Q: What does r2SCAN+U give for monoclinic NaCa₅Fe₄O₁₀ (C2, no. 5)?
A: The formation energy per atom is -2.40 eV atom⁻¹.

Q: What does r2SCAN meta-GGA give for hexagonal YZr₂Nb₂Fe₈ (P6/mmm, no. 191) (remark: the magnetic order is undecided)?
A: The net spin moment is 0.00 μB/atom.

Task: estimate the r2SCAN meta-GGA result for tetragonal LaRu₂Si₂ (I4/mmm, no. 139).
Answer: room-temperature resistivity 16.7 μΩ cm

Task: estimate the DFT (PBE) result for MnP-type NiSi (Pnma, no. 62) (-1.2% axial strain in the [001] direction).
Answer: average DOS within approximately ±0.2 eV of the Fermi level 0.268 states/eV per atom, E(ε) − E(0) 0.564 meV/atom and uniaxial stress (tension positive) -1.328 GPa

Task: estimate the PBE+D3(BJ) result for an atomically thin sheet of rhombohedral GaSbTe₃ (R3m, no. 160) (N = 2 layers).
Answer: energy of cleavage 0.52 J/m²

Q: What does r2SCAN+rVV10 give for tetragonal CsZr₂TeS₃ (I4/mmm, no. 139)?
A: The magnetization is 0.00 T and the magnitude of the spin polarisation of the Fermi-level density of states is 0.0 %.

Q: What does r2SCAN+rVV10 give for rhombohedral PbMgMn₂O₆ (R-3, no. 148)?
A: The largest atomic magnetic moment is 2.49 μ_B, the magnetization is 0.00 T and the energy gain of the FM state over the most stable alternative spin configuration is -5 meV per magnetic atom.

Task: estimate the DFT (PBE) result for tetragonal BaMg₂FeTe₄I (I4/mcm, no. 140).
Answer: formation energy per atom -0.64 eV atom⁻¹